Simulation summary

monoclinic C₁₀H₈Br₂CdCl₂N₂ (space group P2₁/c, monoclinic)
functional: r²SCAN+rVV10 shifted to the HSE06 gap
n(0): 1.82
electronic contribution to the dielectric constant: 3.32
n(589 nm): 1.87
long-wavelength Δn: 0.299
Δn at 589 nm: 0.330
V-number: 26

trigonal GaAu₂NiO₄ (space group P3̄m1, trigonal)
functional: r²SCAN+U
net magnetization: 0.00 μ_B/atom

monoclinic In₆Zn₃HfLa₂ (space group C2/m, monoclinic)
functional: r2SCAN
ΔEf: -0.34 eV/atom

Zn4(P2S6)3 (space group C2/m), Br on S's site, site 8j at 0.08 0.35 0.34, in the growth that favours it most
functional: r²SCAN+rVV10 with HSE06 band edges
energy of defect formation with the Fermi level at the gap centre: 1.60 eV

FrRbSeO3 (space group P-3m1)
functional: r2SCAN
average volume per atom: 23.4 Å³/atom

hexagonal Ag₃Pd₂La (space group P6/mmm, hexagonal)
functional: r2SCAN
K0: 105 GPa

tetragonal HfCl₄ (space group I4̄2m, tetragonal)
functional: rVV10
lowest zone-center optical phonon frequency (negative if imaginary): 68.99 cm-1

tetragonal Ga₂InP₂As (space group I4̄m2, tetragonal), P = 1.5 GPa
functional: DD-RSH-CAM
computed energy band gap: 1.65 eV

tetragonal Cu₄BaSbP₂ (space group P4/mmm, tetragonal)
functional: r2SCAN
wavelength of the dip in R(λ): 450 nm
reflectivity at the dip wavelength: 27 %

Y2O2(SO4) (space group C2/c), at 300 K
functional: r2SCAN
50% thermal conductivity accumulation frequency: 91 cm-1
90% thermal conductivity accumulation frequency: 377 cm-1

orthorhombic NiLa₂O₃F₂ (space group Cccm, orthorhombic)
functional: r²SCAN+U shifted to the HSE06 gap
direct absorption edge (α = 1 μm⁻¹): 4.58 eV
computed absorption threshold measured from the band-gap energy: 0.19 eV
direct absorption edge (α = 10 μm⁻¹): 5.20 eV
direct optical absorption coefficient α at λ = 589 nm: 0.00 per μm
ideal solar conversion efficiency of a 0.5 micron thick PV cell without phonon-assisted absorption: 0.0 %

monoclinic PtAgF₆ (space group C2/m, monoclinic)
functional: r2SCAN
distance to the convex hull: 25 meV atom⁻¹
cohesive energy: 3.18 eV/atom
D_calc: 5.87 g/cm³
ΔHf (incl. SOC): -1.475 eV/atom

monoclinic V₂BaTeO₈ (space group P2₁/c, monoclinic), tellurium-on-barium antisite (Te_{Ba})
functional: r²SCAN with HSE06 band edges
remark: From another starting structure this defect rearranged the whole cell, so a lower form exists, its energies are upper limits, and its levels may be wrong
N_unpaired (q = +4): 0.00
N_unpaired (q = +2): 0.00
N_unpaired (q = +1): 1
N_unpaired (q = 0): 0.00

MgSn(BO3)2 (space group R-3)
functional: r2SCAN
effective hole mass parallel to the ab plane: 2.5 m_0
mh* along c: 12 m_0

hexagonal Co₃Mg₂O₈ (space group P6₃mc, hexagonal)
functional: r²SCAN+U
local magnetic moment on Co: 0.82 Bohr magnetons

rhombohedral Rh₃MgSi₇ (space group R3̄c, rhombohedral)
functional: r2SCAN
abs. cross section per particle volume (small sphere in water, 400–700 nm): 9.1 μm²/μm³
abs. cross section per particle volume (small sphere in water, 700–1350 nm): 3.5 μm²/μm³

monoclinic CoRaTeO₆ (space group C2, monoclinic)
functional: r²SCAN+U shifted to the HSE06 gap
direct absorption edge (α = 1 μm⁻¹): 3.17 eV
computed absorption threshold measured from the band-gap energy: 0.02 eV
direct absorption edge (α = 10 μm⁻¹): 3.47 eV
direct optical absorption coefficient α at λ = 589 nm: 0.00 per μm
ideal solar conversion efficiency of a 0.5 micron thick PV cell without phonon-assisted absorption: 2.9 %

orthorhombic GaAg₃ (space group Pmmn, orthorhombic)
functional: r2SCAN
EFG Vzz (Ga): -1.02 ×10²¹ V/m²
Ga-site field-gradient asymmetry parameter: 0.55
magnitude of e²qQ/h at the Ga site: 4.21 MHz
highest zero-field quadrupole resonance frequency of the Ga nuclei: 2.21 MHz

Sb3AsS6 (space group Pmc21)
functional: HSE06 + spin-orbit coupling
S_undoped(900 K) with DOS scattering: -777 uV/K

Li4Ga3Si3O12Cl (space group P-43n)
functional: r2SCAN
maximum longitudinal piezoelectric modulus e: 0.21 C m⁻²
effective d33 along the optimum direction: 2.6 pC/N
largest piezoelectric shear constant d: 4.6 pC/N
hydrostatic d coefficient magnitude: 0.0 pC/N
largest longitudinal piezoelectric voltage constant: 54.1 mV m/N
square of the maximum thickness-mode electromechanical coupling factor: 0.8 %

ZnTe (space group F-43m), Sc substituting for Zn, 1 in 16
functional: r2SCAN
remark: doubtful: the moment doesn't fit the electron count, so bands are partly filled on this k-mesh
total spin moment per cell: 0.750 Bohr magnetons
largest on-site spin moment: 0.468 Bohr magnetons

V4O7 (space group P-1), double counting: fixed, bands: r2scan, kelvin: 600
functional: r²SCAN+DMFT at 600 K with a fixed double counting
percentage of magnetic-ion-derived states at the poorer edge of the DMFT gap Eg, reported as 0 if Eg is zero or set by a wide band: 0.00 %

rhombohedral KNiC₂O₆ (space group R3̄, rhombohedral)
functional: r²SCAN+U
minimum carbon–oxygen bond distance d_min: 1.28 angstrom
minimum nickel–oxygen bond distance d_min: 2.03 angstrom
minimum potassium–oxygen bond distance d_min: 2.70 angstrom

tetragonal ZnGeAs₂ (space group P4̄m2, tetragonal)
functional: HSE06
net magnetization: 0.00 μ_B/atom

orthorhombic Bi₂CaO₄ (space group Imma, orthorhombic)
functional: r²SCAN + spin-orbit coupling
thermoelectric power of the undoped crystal parallel to the a axis at 900 K: 113 uV/K
Seebeck coefficient along b at zero doping and T = 900 K: 24 uV/K
thermoelectric power of the undoped crystal parallel to the c axis at 900 K: -749 uV/K

tetragonal PtFe₂ (space group I4₁/amd, tetragonal), oxygen interstitial (Oᵢ)
functional: r2SCAN
interstitial oxygen binding energy: 2.23 eV
volume change on inserting one O atom: 6.5 Å³
change in total magnetic moment of the cell on adding one O atom: 1.17 Bohr magnetons

monoclinic ThTl₂I₂Br₄ (space group C2/m, monoclinic)
functional: HSE06
computed energy band gap: 4.18 eV

hexagonal Si₃N₄ (space group P6₃/m, hexagonal), Ptᵢ migration, β-phase, net charge 0
functional: HSE06
migration energy (Em) parallel to [0 0 1]: 0.48 eV

NbNi9Ga2 (space group P4/mmm)
functional: r2SCAN
saturation magnetic polarisation Js: 0.067 T
DOS spin polarization at EF: -72 %

triclinic Ag₄TeO₅ (space group P1̄, triclinic)
functional: r2SCAN
average volume per atom: 13.9 Å³/atom

trigonal ZrHf₂S₃Se₃ (space group P31m, trigonal), nanosheet, layer count 1
functional: HSE06+D3
cleavage energy: 0.24 J/m²

orthorhombic ordered SrIn₀.₂₅Ga₀.₇₅ (space group Pmm2, orthorhombic)
functional: r2SCAN
energy width ΔE of the hyperbolic window: 0.00 eV
mean ε2 over 800–2500 nm (interband only, no Drude term): 17